| Crystal | Symmetry | Method | Result |
|---|---|---|---|
| SrCuAs₂ (strontium copper arsenide) | #139 | r2SCAN meta-GGA | zz component of the Sr electric-field-gradient tensor in its principal axis system -1.22 ×10²¹ V/m²; (Vxx − Vyy)/Vzz at the Sr site 0.00; magnitude of the Sr quadrupole coupling constant 8.98 MHz; highest Sr NQR frequency 1.50 MHz; zz component of the Cu electric-field-gradient tensor in its principal axis system 1.65 ×10²¹ V/m²; (Vxx − Vyy)/Vzz at the Cu site 0.00 |
| Zr-Ti-Ir compound ZrTi₂Ir₃ | #123 | r2SCAN meta-GGA | zz component of the Zr electric-field-gradient tensor in its principal axis system -6.02 ×10²¹ V/m²; (Vxx − Vyy)/Vzz at the Zr site 0.00; magnitude of the Zr quadrupole coupling constant 25.6 MHz; highest Zr NQR frequency 7.69 MHz; zz component of the Ti electric-field-gradient tensor in its principal axis system 1.08 ×10²¹ V/m²; (Vxx − Vyy)/Vzz at the Ti site 0.00 |
| PbC₁₀N₂H₈Br₂ | #12 | r²SCAN+rVV10 | zz component of the N electric-field-gradient tensor in its principal axis system -7.93 ×10²¹ V/m²; (Vxx − Vyy)/Vzz at the N site 0.28; magnitude of the N quadrupole coupling constant 3.92 MHz; highest N NQR frequency 3.22 MHz; zz component of the Pb electric-field-gradient tensor in its principal axis system -1.05 ×10²¹ V/m²; (Vxx − Vyy)/Vzz at the Pb site 0.29 |
| AgV₂Br₆ (silver vanadium bromide) | #162 | r²SCAN+U+rVV10 | zz component of the Br electric-field-gradient tensor in its principal axis system -20.1 ×10²¹ V/m²; (Vxx − Vyy)/Vzz at the Br site 0.26; magnitude of the Br quadrupole coupling constant 150 MHz; highest Br NQR frequency 76.0 MHz |
| Ta₂VTe₆ (tantalum vanadium telluride) | #12 | r²SCAN+rVV10 | zz component of the Ta electric-field-gradient tensor in its principal axis system -18.3 ×10²¹ V/m²; (Vxx − Vyy)/Vzz at the Ta site 0.26; magnitude of the Ta quadrupole coupling constant 1400 MHz; highest Ta NQR frequency 298 MHz; zz component of the V electric-field-gradient tensor in its principal axis system 2.54 ×10²¹ V/m²; (Vxx − Vyy)/Vzz at the V site 0.86 |
| Ca₂RuO₄ (calcium ruthenium oxide) | #64 | r2SCAN meta-GGA | zz component of the Ca electric-field-gradient tensor in its principal axis system -4.64 ×10²¹ V/m²; (Vxx − Vyy)/Vzz at the Ca site 0.65; magnitude of the Ca quadrupole coupling constant 4.58 MHz; highest Ca NQR frequency 0.936 MHz |
| Fe-Ni-Ir compound Fe₂NiIr | #65 | r2SCAN meta-GGA | zz component of the Fe electric-field-gradient tensor in its principal axis system -4.91 ×10²¹ V/m²; (Vxx − Vyy)/Vzz at the Fe site 0.04; zz component of the Ni electric-field-gradient tensor in its principal axis system -3.66 ×10²¹ V/m²; (Vxx − Vyy)/Vzz at the Ni site 0.70; magnitude of the Ni quadrupole coupling constant 14.3 MHz; highest Ni NQR frequency 7.72 MHz |
| Cs2RbIF6 | P-1 | r2SCAN meta-GGA | zz component of the Cs electric-field-gradient tensor in its principal axis system 9.54 ×10²¹ V/m²; (Vxx − Vyy)/Vzz at the Cs site 0.29; magnitude of the Cs quadrupole coupling constant 0.791 MHz; highest Cs NQR frequency 0.168 MHz; zz component of the Rb electric-field-gradient tensor in its principal axis system -9.79 ×10²¹ V/m²; (Vxx − Vyy)/Vzz at the Rb site 0.49 |
| Sr-Ca-Ni-Ga compound SrCaNiGa | #160 | r²SCAN+rVV10 | zz component of the Ga electric-field-gradient tensor in its principal axis system 8.47 ×10²¹ V/m²; (Vxx − Vyy)/Vzz at the Ga site 0.00; magnitude of the Ga quadrupole coupling constant 35.0 MHz; highest Ga NQR frequency 17.5 MHz |
| K-Ga-Sn compound K₅GaSn₂ | #11 | r2SCAN meta-GGA | zz component of the Ga electric-field-gradient tensor in its principal axis system -15.6 ×10²¹ V/m²; (Vxx − Vyy)/Vzz at the Ga site 0.02; magnitude of the Ga quadrupole coupling constant 64.6 MHz; highest Ga NQR frequency 32.3 MHz |
| Pd3CuTe | P21/m | r2SCAN meta-GGA | zz component of the Cu electric-field-gradient tensor in its principal axis system 1.98 ×10²¹ V/m²; (Vxx − Vyy)/Vzz at the Cu site 0.35; magnitude of the Cu quadrupole coupling constant 10.5 MHz; highest Cu NQR frequency 5.38 MHz; zz component of the Te electric-field-gradient tensor in its principal axis system 3.71 ×10²¹ V/m²; (Vxx − Vyy)/Vzz at the Te site 0.96 |
| Na₂UPu₂S₆ (sodium uranium plutonium sulfide) | #12 | r²SCAN+rVV10 | zz component of the Na electric-field-gradient tensor in its principal axis system -0.123 ×10²¹ V/m²; (Vxx − Vyy)/Vzz at the Na site 0.24; magnitude of the Na quadrupole coupling constant 0.310 MHz; highest Na NQR frequency 0.156 MHz |
| Sc-Mg-Co-Pd compound Sc₅Mg₂Co₂Pd | #127 | r2SCAN meta-GGA | zz component of the Mg electric-field-gradient tensor in its principal axis system -0.67 ×10²¹ V/m²; (Vxx − Vyy)/Vzz at the Mg site 0.13; magnitude of the Mg quadrupole coupling constant 3.24 MHz; highest Mg NQR frequency 0.969 MHz; zz component of the Co electric-field-gradient tensor in its principal axis system 5.52 ×10²¹ V/m²; (Vxx − Vyy)/Vzz at the Co site 0.68 |
| La-Cu-Zn compound La₂Cu₇Zn₃ | #10 | r2SCAN meta-GGA | zz component of the La electric-field-gradient tensor in its principal axis system 7.58 ×10²¹ V/m²; (Vxx − Vyy)/Vzz at the La site 0.15; magnitude of the La quadrupole coupling constant 37.8 MHz; highest La NQR frequency 8.08 MHz |
| Rb2TlNpBr6 | P21/c | r²SCAN+U | zz component of the Rb electric-field-gradient tensor in its principal axis system -1.77 ×10²¹ V/m²; (Vxx − Vyy)/Vzz at the Rb site 0.79; magnitude of the Rb quadrupole coupling constant 5.70 MHz; highest Rb NQR frequency 3.13 MHz; zz component of the Tl electric-field-gradient tensor in its principal axis system -2.62 ×10²¹ V/m²; (Vxx − Vyy)/Vzz at the Tl site 0.84 |
| Sc₂HfInC (scandium hafnium indium carbide) | #123 | r2SCAN meta-GGA | zz component of the C electric-field-gradient tensor in its principal axis system -0.51 ×10²¹ V/m²; (Vxx − Vyy)/Vzz at the C site 0.00 |
| Ag-Au-In compound Ag₄Au₃In | #71 | r2SCAN meta-GGA | zz component of the In electric-field-gradient tensor in its principal axis system -1.35 ×10²¹ V/m²; (Vxx − Vyy)/Vzz at the In site 0.56; magnitude of the In quadrupole coupling constant 25.2 MHz; highest In NQR frequency 4.09 MHz |
| Mn-Ni-Pt compound MnNiPt₃ | #63 | r2SCAN meta-GGA | zz component of the Mn electric-field-gradient tensor in its principal axis system -1.77 ×10²¹ V/m²; (Vxx − Vyy)/Vzz at the Mn site 0.40; magnitude of the Mn quadrupole coupling constant 14.1 MHz; highest Mn NQR frequency 4.12 MHz; zz component of the Ni electric-field-gradient tensor in its principal axis system 6.07 ×10²¹ V/m²; (Vxx − Vyy)/Vzz at the Ni site 0.01 |
| Y3SnC | Pm-3m | r2SCAN meta-GGA | zz component of the Y electric-field-gradient tensor in its principal axis system -24.3 ×10²¹ V/m²; (Vxx − Vyy)/Vzz at the Y site 0.00; zz component of the Sn electric-field-gradient tensor in its principal axis system 0.00 ×10²¹ V/m²; zz component of the C electric-field-gradient tensor in its principal axis system 0.00 ×10²¹ V/m² |
| Rb3AuTe2 | R-3c | r²SCAN+rVV10 | zz component of the Rb electric-field-gradient tensor in its principal axis system 3.25 ×10²¹ V/m²; (Vxx − Vyy)/Vzz at the Rb site 0.23; magnitude of the Rb quadrupole coupling constant 10.5 MHz; highest Rb NQR frequency 5.29 MHz; zz component of the Te electric-field-gradient tensor in its principal axis system 33.0 ×10²¹ V/m²; (Vxx − Vyy)/Vzz at the Te site 0.00 |
| La₃Mg₂Pd₂Si₄ (lanthanum magnesium palladium silicide) | #71 | r2SCAN meta-GGA | zz component of the Mg electric-field-gradient tensor in its principal axis system -0.60 ×10²¹ V/m²; (Vxx − Vyy)/Vzz at the Mg site 0.13; magnitude of the Mg quadrupole coupling constant 2.90 MHz; highest Mg NQR frequency 0.868 MHz; zz component of the Pd electric-field-gradient tensor in its principal axis system 15.3 ×10²¹ V/m²; (Vxx − Vyy)/Vzz at the Pd site 0.02 |
| LaAg4Zn2 | I4/mmm | r2SCAN meta-GGA | zz component of the La electric-field-gradient tensor in its principal axis system -4.51 ×10²¹ V/m²; (Vxx − Vyy)/Vzz at the La site 0.00; magnitude of the La quadrupole coupling constant 22.5 MHz; highest La NQR frequency 4.81 MHz; zz component of the Ag electric-field-gradient tensor in its principal axis system 6.15 ×10²¹ V/m²; (Vxx − Vyy)/Vzz at the Ag site 0.25 |
| Mo-Rh-Pt compound Mo₂Rh₆Pt | #12 | r2SCAN meta-GGA | zz component of the Mo electric-field-gradient tensor in its principal axis system -0.86 ×10²¹ V/m²; (Vxx − Vyy)/Vzz at the Mo site 0.60; magnitude of the Mo quadrupole coupling constant 0.460 MHz; highest Mo NQR frequency 0.130 MHz |
| Fe3NbV2(PO4)6 | R3 | r²SCAN+U | zz component of the Nb electric-field-gradient tensor in its principal axis system -1.33 ×10²¹ V/m²; (Vxx − Vyy)/Vzz at the Nb site 0.00; magnitude of the Nb quadrupole coupling constant 10.3 MHz; highest Nb NQR frequency 1.72 MHz |